* tetragonal AgCuCdSnSe$_{4}$ (I$\bar{4}$), Sb-for-Sn substitution ($\mathrm{Sb_{Sn}}$), under the most favorable growth conditions for the defect: r²SCAN+rVV10 with HSE06 band edges formation energy (charge +1, Fermi level at VBM) 0.31 eV, formation energy (charge 0, Fermi level at VBM) 0.76 eV, formation energy (charge -1, Fermi level at VBM) 1.55 eV
* SiSe2 (I-42d), Se on Si's site, in the growth that favours it most: r²SCAN+rVV10 with HSE06 band edges formation energy (charge -4, Fermi level at VBM) 12.41 eV
* tetragonal scheelite BiVO$_{4}$ (I4$_{1}$/a), vacant Bi site ($\mathrm{Va_{Bi}}$), under the most favorable growth conditions for the defect: r²SCAN with HSE06 band edges (remark: further charges may be stable) formation energy (charge +1, Fermi level at VBM) 4.63 eV, formation energy (charge -1, Fermi level at VBM) 5.69 eV, formation energy (charge -3, Fermi level at VBM) 6.71 eV
* Ag2CdGeTe2Se2 (C2), Mn on Ge's site, in the growth that favours it most: r²SCAN+rVV10 with HSE06 band edges (remark: further charges may be stable) formation energy (charge -1, Fermi level at VBM) 1.47 eV, formation energy (charge -2, Fermi level at VBM) 2.38 eV
* rhombohedral BiSbTe$_{3}$ (R3m), antisite Sb on the Bi sublattice ($\mathrm{Sb_{Bi}}$), under the most favorable growth conditions for the defect: r²SCAN+rVV10 with HSE06 band edges formation energy (charge 0, Fermi level at VBM) -0.01 eV
* BiCuOSe (P4/nmm), N on O's site, in the growth that favours it most: r²SCAN with HSE06 band edges formation energy (charge 0, Fermi level at VBM) 2.44 eV, formation energy (charge -1, Fermi level at VBM) 2.44 eV
* cubic Sr$_{6}$TiO$_{8}$ (Fm$\bar{3}$m), vacant O site ($\mathrm{Va_{O}}$), Wyckoff 24e, fractional coordinates (0.2, 0, 0), defect formation energy minimized over allowed chemical potentials: r²SCAN with HSE06 band edges (remark: further charges may be stable) formation energy (charge +2, Fermi level at VBM) -6.29 eV, formation energy (charge +1, Fermi level at VBM) -3.46 eV, formation energy (charge 0, Fermi level at VBM) 0.55 eV
* tetragonal Zn$_{2}$SnSiP$_{4}$ (I$\bar{4}$), vacant Sn site ($\mathrm{Va_{Sn}}$), under the most favorable growth conditions for the defect: r²SCAN with HSE06 band edges (remark: further charges may be stable) formation energy (charge +2, Fermi level at VBM) 1.40 eV, formation energy (charge +1, Fermi level at VBM) 1.90 eV, formation energy (charge 0, Fermi level at VBM) 2.75 eV, formation energy (charge -1, Fermi level at VBM) 4.89 eV, formation energy (charge -2, Fermi level at VBM) 5.97 eV, formation energy (charge -3, Fermi level at VBM) 7.48 eV
* thortveitite-type Mg$_{2}$P$_{2}$O$_{7}$, Cu-for-Mg substitution ($\mathrm{Cu_{Mg}}$), under the most favorable growth conditions for the defect: r²SCAN with HSE06 band edges formation energy (charge 0, Fermi level at VBM) 0.31 eV, formation energy (charge -1, Fermi level at VBM) 4.38 eV
* 4H-SnS$_{2}$ (P6$_{3}$mc), Fe-for-Sn substitution ($\mathrm{Fe_{Sn}}$), under the most favorable growth conditions for the defect: r²SCAN+rVV10 with HSE06 band edges formation energy (charge +2, Fermi level at VBM) 0.83 eV, formation energy (charge +1, Fermi level at VBM) 0.67 eV, formation energy (charge 0, Fermi level at VBM) 1.16 eV, formation energy (charge -1, Fermi level at VBM) 2.61 eV, formation energy (charge -2, Fermi level at VBM) 5.05 eV
* cubic Dy$_{2}$O$_{3}$ (Ia$\bar{3}$), F-for-O substitution ($\mathrm{F_{O}}$), under the most favorable growth conditions for the defect: r²SCAN with HSE06 band edges (remark: further charges may be stable) formation energy (charge +1, Fermi level at VBM) -4.20 eV, formation energy (charge -1, Fermi level at VBM) 6.35 eV
* orthorhombic Cu$_{2}$CdSiTe$_{2}$S$_{2}$ (Fmm2), vacant Cd site ($\mathrm{Va_{Cd}}$), under the most favorable growth conditions for the defect: r²SCAN with HSE06 band edges formation energy (charge 0, Fermi level at VBM) 1.28 eV, formation energy (charge -1, Fermi level at VBM) 1.33 eV, formation energy (charge -2, Fermi level at VBM) 1.54 eV
* cubic Ga$_{7}$AlSb$_{8}$ (F$\bar{4}$3m), vacant Sb site ($\mathrm{Va_{Sb}}$), Wyckoff 16e, fractional coordinates (0.37, 0.37, 0.37), defect formation energy minimized over allowed chemical potentials: r²SCAN+rVV10 with HSE06 band edges (remark: further charges may be stable) formation energy (charge +1, Fermi level at VBM) 2.71 eV, formation energy (charge -1, Fermi level at VBM) 3.42 eV, formation energy (charge -2, Fermi level at VBM) 3.77 eV, formation energy (charge -3, Fermi level at VBM) 4.19 eV
* LiNbO3-type ZnTiO3 (R3c), Ti vacancy, in the growth that favours it most: r²SCAN with HSE06 band edges formation energy (charge -4, Fermi level at VBM) 12.00 eV
* rhombohedral Mg$_{3}$WO$_{6}$ (R$\bar{3}$), native Mg interstitial ($\mathrm{Mg_{i}}$), under the most favorable growth conditions for the defect: r²SCAN with HSE06 band edges (remark: further charges may be stable) formation energy (charge +2, Fermi level at VBM) -4.74 eV, formation energy (charge +1, Fermi level at VBM) -1.46 eV, formation energy (charge 0, Fermi level at VBM) 3.33 eV
* PbTi2O6 (C2/m), interstitial H, in equilibrium with the phases into which the crystal would decompose: r²SCAN with HSE06 band edges formation energy (charge +1, Fermi level at VBM) -1.74 eV, formation energy (charge 0, Fermi level at VBM) 0.48 eV
* cubic Zn$_{4}$TeSe$_{3}$ (P$\bar{4}$3m), N-for-Te substitution ($\mathrm{N_{Te}}$), under the most favorable growth conditions for the defect: r²SCAN+rVV10 with HSE06 band edges formation energy (charge 0, Fermi level at VBM) 2.33 eV, formation energy (charge -1, Fermi level at VBM) 2.43 eV
* TaRuAs (F-43m), N on As's site, in the growth that favours it most: r²SCAN with HSE06 band edges (remark: further charges may be stable) formation energy (charge +2, Fermi level at VBM) 6.00 eV, formation energy (charge +1, Fermi level at VBM) 6.17 eV, formation energy (charge 0, Fermi level at VBM) 6.17 eV, formation energy (charge -1, Fermi level at VBM) 6.91 eV, formation energy (charge -2, Fermi level at VBM) 7.76 eV, formation energy (charge -3, Fermi level at VBM) 8.90 eV
* Na2LuMoO4(PO4) (Ibca), Mg on Na's site, in the growth that favours it most: r²SCAN with HSE06 band edges (remark: further charges may be stable) formation energy (charge +1, Fermi level at VBM) -2.89 eV, formation energy (charge 0, Fermi level at VBM) 0.57 eV
* Zr2ON2 (P1), N vacancy, site 1a at 0.49 0.8 0.52, in the growth that favours it most: r²SCAN with HSE06 band edges (remark: further charges may be stable) formation energy (charge +3, Fermi level at VBM) -3.44 eV, formation energy (charge +2, Fermi level at VBM) -1.93 eV, formation energy (charge +1, Fermi level at VBM) 0.10 eV
* rhombohedral HfS$_{2}$ (R$\bar{3}$m), native Hf interstitial ($\mathrm{Hf_{i}}$), under the most favorable growth conditions for the defect: r²SCAN+rVV10 with HSE06 band edges (remark: further charges may be stable) formation energy (charge +4, Fermi level at VBM) -7.36 eV
* orthorhombic YMgInS$_{4}$ (Imma), Zn-for-In substitution ($\mathrm{Zn_{In}}$), under the most favorable growth conditions for the defect: r²SCAN with HSE06 band edges formation energy (charge +1, Fermi level at VBM) 1.12 eV, formation energy (charge 0, Fermi level at VBM) 1.51 eV, formation energy (charge -1, Fermi level at VBM) 2.06 eV
* orthorhombic Ba$_{3}$SrO$_{4}$ (Cmmm), antisite Sr on the Ba sublattice ($\mathrm{Sr_{Ba}}$), Wyckoff position 4f (0.25, 0.25, 0.5), growth conditions most favorable for the defect: r²SCAN with HSE06 band edges (remark: Its formation energy is below zero at every Fermi level, so either the crystal takes up this defect in bulk, or a competing phase that would limit it isn't listed) formation energy (charge +2, Fermi level at VBM) 0.11 eV, formation energy (charge +1, Fermi level at VBM) -0.20 eV, formation energy (charge 0, Fermi level at VBM) -0.15 eV
* rhombohedral RbZn$_{2}$(BO$_{3}$)Cl$_{2}$ (R32), Be-for-B substitution ($\mathrm{Be_{B}}$), under the most favorable growth conditions for the defect: r²SCAN with HSE06 band edges (remark: further charges may be stable) formation energy (charge +1, Fermi level at VBM) 3.04 eV, formation energy (charge 0, Fermi level at VBM) 2.18 eV, formation energy (charge -1, Fermi level at VBM) 4.28 eV